DFT results

Within r2SCAN+U+rVV10, NiNb2O6 [C2/c] is found to have a cell volume (36 atoms) of 512.3 Å³.

ScIn5Al6O18 [Pmc21] was studied in DFT-r2SCAN, where its unit cell volume (60 atoms) equals 582.0 Å³ and its volume per atom equals 9.700 Å³.

rhombohedral InAl3N2As2 [R3m, rhombohedral] was studied in GAM, where its conventional cell volume (hexagonal axes, 24 atoms) equals 439.1 Å³.

Within DFT-r2SCAN, tetragonal HfTaAu [P4/nmm, tetragonal] is found to have a cell volume V (6 atoms) of 113.2 Å³.

TiTaGe [I4/mmm] was studied in rev-vdW-DF2, where its unit cell volume (12 atoms) equals 206.2 Å³.

Within DFT-r2SCAN, cubic Co2Si3P [Pn-3m, cubic] is found to have a volume of the unit cell (Z = 2) of 148.3 Å³.

ZnAl [P63/mmc] was studied in r2SCAN+rVV10, where its unit cell volume (4 atoms) equals 60.28 Å³ and its volume per atom equals 15.07 Å³.

Within HSE06+D3, monoclinic C2As2F12N2Te4 [P21/c, monoclinic] is found to have a conventional cell volume (44 atoms) of 845.1 Å³.

ThIr2Si2 [P4/nmm] was studied in DFT-r2SCAN, where its volume of the unit cell equals 173.3 Å³ and its number of atoms in the cell equals 10.

Within MACE-MPA-0 (machine-learned potential), triclinic CdMgO2 [P1, triclinic] is found to have a conventional cell volume of 115.4 Å³ and a number of formula units Z of 2.

Within DFT-PBEsol, tetragonal CrCoCuSn [P4/nmm, tetragonal] is found to have a conventional cell volume of 108.8 Å³, a number of formula units Z of 2 and a volume per atom of 13.60 Å³.

Within SevenNet-l3i5 (machine-learned potential), tetragonal SrAl2HfO6 [P4/mmm, tetragonal] is found to have a volume of the conventional unit cell (10 atoms) of 102.0 Å³.